When Sc6Ni2Pd [Immm] is calculated with DFT (r2SCAN), the volume of the unit cell is 693.0 Å³, the number of atoms in the cell is 36 and the volume per atom is 19.25 Å³. We ran DFT (r2SCAN) on Cu2InAlSe3S [P1] and found that its volume of the unit cell is 177.1 Å³ and its number of atoms in the cell is 8. We ran PET-MAD-S 1.6 (machine-learned potential) on Tl$_{2}$Al$_{2}$P$_{2}$SbAs [Pm] and found that its volume of the unit cell is 212.8 Å³, its number of formula units Z is 1 and its volume per atom is 26.60 Å³. We ran DFT (r2SCAN) on Lu$_{2}$WO$_{6}$ [P321] and found that its volume of the unit cell is 350.5 Å³ and its number of atoms in the cell is 27. We ran DFT-PBE on LaMg$_{2}$In$_{9}$ [P-3m1] and found that its volume of the unit cell is 316.7 Å³, its number of atoms in the cell is 12 and its volume per atom is 26.39 Å³. We ran DFT (r2SCAN) on Bi24Sb2O41 [P222] and found that its volume of the unit cell is 1108 Å³ and its number of atoms in the cell is 67. When RuCoPt2Al6 [P3m1] is calculated with SG4, the volume of the unit cell (Z = 1) is 150.6 Å³ and the volume per atom is 15.06 Å³. We ran MACE-MPA-0 (machine-learned potential) on ScZrPd$_{4}$Ga$_{2}$ [P-6m2] and found that its volume of the unit cell is 140.5 Å³ and its number of formula units Z is 1. We ran DFT-PBEsol on SnPb3SeTe3 [R3m] and found that its volume of the unit cell (hexagonal axes, Z = 3) is 756.7 Å³. We ran DFT (r2SCAN) on Zr$_{3}$CoSi$_{3}$ [C2/m] and found that its volume of the unit cell is 459.0 Å³ and its number of formula units Z is 4. We ran PET-OMAD-S (machine-learned potential) on Ta$_{3}$VW$_{4}$ [P4/mmm] and found that its volume of the unit cell is 127.7 Å³ and its number of atoms in the cell is 8. We ran DFT-PBEsol on Ge$_{3}$Si$_{5}$ [P-43m] and found that its volume of the unit cell is 167.3 Å³ and its number of formula units Z is 1. When MgGeO$_{2}$ [P2$_{1}$/m] is calculated with SevenNet-l3i5 (machine-learned potential) (remark: doubtful: it relaxed to a cell whose proportions differ from the given one's by over 8%), the volume of the unit cell (Z = 2) is 114.1 Å³. We ran PBE+D3 on Pd$_{2}$TiIn [Fm-3m] and found that its volume of the unit cell (16 atoms) is 258.4 Å³. We ran DFT (r2SCAN) on Ni$_{6}$GaGe$_{2}$Sb [P3m1] and found that its volume of the unit cell is 133.1 Å³ and its number of atoms in the cell is 10. We ran SevenNet-l3i5 (machine-learned potential) on pyrochlore Bi$_{2}$Rh$_{2}$O$_{7}$ and found that its volume of the unit cell (Z = 8) is 1124 Å³. When Ti2Te5Se [Pm] is calculated with rVV10, the volume of the unit cell (8 atoms) is 217.1 Å³. When Co$_{2}$Ni$_{13}$ [P-1] is calculated with DFT (r2SCAN), the volume of the unit cell (15 atoms) is 157.9 Å³. We ran DFT (r2SCAN) on Zr2Co3Os [R-3m] and found that its volume of the unit cell (hexagonal axes, 18 atoms) is 265.9 Å³ and its volume per atom is 14.77 Å³. When SrCaZnN$_{2}$ [I4mm] is calculated with AM05, the volume of the unit cell is 174.1 Å³, the number of atoms in the cell is 10 and the volume per atom is 17.41 Å³. We ran r2SCAN-L on Ca$_{4}$Ni [Pm-3m] and found that its volume of the unit cell is 170.6 Å³, its number of atoms in the cell is 5 and its volume per atom is 34.12 Å³. When AlVO$_{3}$ [R3c] is calculated with r2SCAN+U, the volume of the unit cell (hexagonal axes) is 279.9 Å³ and the number of formula units Z is 6. When dilithium cyanamide [I4/mmm] is calculated with r2SCAN+rVV10, the volume of the unit cell (10 atoms) is 115.0 Å³. We ran DFT-PBEsol on Cd$_{6}$Se$_{3}$STe$_{2}$ [C2] and found that its volume of the unit cell (Z = 2) is 705.9 Å³ and its volume per atom is 29.41 Å³. When ZrTiSe3S3 [Pm] is calculated with SCAN+rVV10, the volume of the unit cell is 169.6 Å³ and the number of formula units Z is 1. We ran DFT (r2SCAN) on LiBeSb [P6$_{3}$mc] and found that its volume of the unit cell (6 atoms) is 102.1 Å³. When carbon bisulfide [Cmce] is calculated with DFT (LDA) (remark: doubtful: it relaxed to a cell whose proportions differ from the given one's by over 8%), the volume of the unit cell (12 atoms) is 263.1 Å³. We ran DFT-PBEsol on Pt$_{5}$PbGe [P4/mmm] and found that its volume of the unit cell is 116.3 Å³ and its number of formula units Z is 1. We ran DFT (r2SCAN) on HfPtZn [Cmcm] and found that its volume of the unit cell is 204.4 Å³ and its number of atoms in the cell is 12. When FePd3Pt [Cm] is calculated with DFT-PBEsol, the volume of the unit cell is 142.1 Å³, the number of atoms in the cell is 10 and the volume per atom is 14.21 Å³. When HfSnSe4 [P-3m1] is calculated with DFT (LDA), the volume of the unit cell (6 atoms) is 144.9 Å³. When PtSn4 [Ccce] is calculated with SevenNet-l3i5 (machine-learned potential), the volume of the unit cell is 495.0 Å³ and the number of formula units Z is 4.